Calculated properties

compound & symmetry & functional & result \\
\hline
rock-salt ZrN & Fm-3m & r²SCAN & unit-cell volume (8 atoms) 96.55 Å³ \\
Fe13Co3 & #38 & r²SCAN & unit-cell volume 369.0 Å³; number of formula units Z 2 \\